Simulation summary

| Formula | Symmetry | System | Theory | Remark | Result |
|---|---|---|---|---|---|
| α-quartz SiO2 | P3221 | F on O's site next to a vacancy of Si | hybrid DFT (HSE06) | F_O–v_Si(-3) may not be converged; the host may rearrange around v_Si(-2) | binding energy (positive if they attract) (F_O(-1) + v_Si(-2) → F_O–v_Si(-3)) 6.05 eV |
| amorphous indium tin zinc oxide (In0.41Sn0.32Zn0.27O1.525) | - | - | r2SCAN+rVV10 | a learned potential made the glass | density 6.53 g/cm³ |
| Bi4Si3O12 | I-43d | - | optB88-vdW | - | formation energy -2.19 eV per atom |
| BaYFe2O5 | #51 | - | r2SCAN+U | - | bulk over shear modulus 2.26; longitudinal sound speed 6.15 km/s; transverse sound speed 3.24 km/s; mean sound speed 3.63 km/s; Debye temperature 459 K; minimum lattice thermal conductivity 1.3 W/(m K) |
| InAlN (25% In)–AlN heterointerface, strained to Al0.0625Ga0.9375N (0001) | - | - | HSE06 with spin–orbit coupling | this method failed a lab check: barrier for holes | hole barrier from the first layer into the second 0.282 eV |
| Mg3Se2S | #8 | - | hybrid DFT (HSE06) | - | computed band gap 3.70 eV |
| amorphous Nb0.66Ti0.21Ta0.13Ox | - | - | r2SCAN+rVV10 | a learned potential made the glass | density 4.610 g/cm³; Young's modulus 78.511 GPa; mean coordination of the cations 5.559; mean bond length 1.948 Å; formation energy -2.944 eV/atom |
| MnTaO4 | #12 | - | r2SCAN+U shifted to the HSE06 gap | - | onset of direct absorption at 1 per μm 3.33 eV; computed onset above band gap 0.48 eV; onset of direct absorption at 10 per μm 3.37 eV; direct absorption at 589 nm 0.00 per μm; efficiency of an ideal solar cell 0.5 μm thick by direct absorption 1.6 % |
| ordered In0.875Ga0.125Se0.625S0.375 | - | atomically thin sheet | EV93 | doubtful | electron affinity 3.73 eV |
| LaNiSi3 | Cmmm | - | DFT (r2SCAN) | - | field gradient Vzz (La) -3.03 ×10²¹ V/m²; field gradient's asymmetry (La) 0.42; quadrupole coupling size (La) 15.1 MHz; highest NQR line (La) 3.18 MHz; field gradient Vzz (Ni) -3.93 ×10²¹ V/m²; field gradient's asymmetry (Ni) 0.30 |
| Ag5Hg4P8Cl5 | C2/m | (001) surface | DFT (r2SCAN) | - | surface ionization energy 6.27 eV |
| C7H7KO6S | #2 | (1 0 0) surface plane, top layer H2O2, then 2 H, from the bulk band edges | r2SCAN+rVV10 | - | surface electron affinity 3.36 eV |
| ordered Mg0.25Zn0.75S0.5Te0.5 | #5 | [100] axis strained uniaxially by +1.6% | HISS | - | volume 24.7 Å³ per atom |
| Mg14InBi | #187 | - | DFT (r2SCAN) | - | field gradient Vzz (Bi) 16.0 ×10²¹ V/m²; field gradient's asymmetry (Bi) 0.00; quadrupole coupling size (Bi) 164 MHz; highest NQR line (Bi) 27.3 MHz |
| LaNiO3 | Imma | -3% biaxial strain in the (001) plane | DFT (r2SCAN) | - | longest distance from Ni to its first shell of neighbours 1.929 Å; strain normal to the (001) plane 2.956 % |
| Na2Mn3PuS6 | #12 | - | DFT (r2SCAN) | - | formation energy -1.38 eV per atom |
| amorphous Sb30As22Se31Te17 | - | - | r2SCAN+rVV10 | a learned potential made the glass | density 5.274 g/cm³; Young's modulus 19.267 GPa; mean coordination 2.630; mean bond length 2.663 Å; formation energy -0.040 eV/atom |
| VCuGa2 | #123 | - | DFT (r2SCAN) | - | elastic constant (C11) 229 GPa; elastic constant (C12) 76.6 GPa; elastic constant (C13) 89.7 GPa; elastic constant (C33) 215 GPa; elastic constant (C44) 93.1 GPa; elastic constant (C66) 97.2 GPa |
| CoAl(110) on a C54-structured TiSi2(111) substrate | - | - | r2SCAN+rVV10 | - | work of separation 3.29 J/m²; work of adhesion (at most twice the metal's surface energy) 3.29 J/m²; contact angle 77 degrees; spacing 1.61 Å |
| Li3Pb2PaSe6 | #12 | - | r2SCAN+rVV10 | - | mean Bader basin volume (Li) 4.2 Å³; mean Bader basin volume (Pb) 24.7 Å³; mean Bader basin volume (Pa) 20.0 Å³; mean Bader basin volume (Se) 35.5 Å³ |
| WCrRh6 | P-6m2 | - | DFT (r2SCAN) | - | mean Bader basin volume (W) 13.0 Å³; mean Bader basin volume (Cr) 9.7 Å³; mean Bader basin volume (Rh) 14.6 Å³ |
| LaRu3B2 | #191 | (10-10) surface plane, top layer B, then 2 Ru | DFT (r2SCAN) | - | work function 5.18 eV |
| CrIrNi | - | film with its surfaces parallel to the (010) planes, thickness: approx. 8 Å, indexing: ordered cell, substitution: W for outermost Cr | DFT-PBEsol | - | computed band gap 0.00 eV |
| NiGeO2 | P1 | - | Boltzmann equation in the hybrid HSE06 | without scattering by spins | ratio of the best direction's lattice thermal conductivity to the worst's at 300 K by the Boltzmann equation in HSE06 2.62; lattice thermal conductivity in its worst direction at 300 K by the Boltzmann equation in HSE06 2.21 W/(m K); mean lattice thermal conductivity in HSE06 at 300 K 3.9 W/(m K) |